cubic BaTiO3 in Pm-3m | rigid-ion Morse (force field) | unit cell volume (5 atoms) 64.12 Å³